DFT results

Q: What does r²SCAN give for the radium silicide RaSi in P212121?
A: The cell volume V (16 atoms) is 548.5 Å³.

Q: What does r²SCAN-L give for CrPd12 in Im-3 (remark: not the ground state)?
A: The cell volume V is 405.6 Å³ and the number of atoms in the cell is 26.

Task: estimate the r²SCAN+U result for the rubidium strontium neptunium bromide RbSrNpBr6 in P-31c.
Answer: cell volume V (Z = 2) 759.2 Å³

Q: What does PBEsol give for the hafnium molybdenum nitride HfMoN2 in P-6m2?
A: The cell volume V is 42.34 Å³ and the number of atoms in the cell is 4.

Q: What does HSE06+D3 give for TiTe3O8 (titanium tellurite) in Ia-3?
A: The cell volume V (Z = 8) is 1274 Å³ and the volume per atom is 13.27 Å³.

Q: What does spline MEAM (force field) give for Ta (tantalum) in Im-3m?
A: The cell volume V (2 atoms) is 36.71 Å³.

Q: What does HSE12s+SOC give for Mo2HfCN2 in I4mm?
A: The cell volume V is 129.6 Å³ and the number of atoms in the cell is 12.

Q: What does r²SCAN give for the yttrium scandium iron germanide Y2ScFeGe3 in C2/m?
A: The cell volume V is 561.7 Å³ and the number of formula units Z is 4.